Within PET-MAD corrected by r²SCAN, by classical dynamics at 300 K, HfGeO4 [I41/amd] (temperature: 1200) is found to have an αL(300 K) from MD with a DFT-corrected MLIP of 4.5 ppm/°C.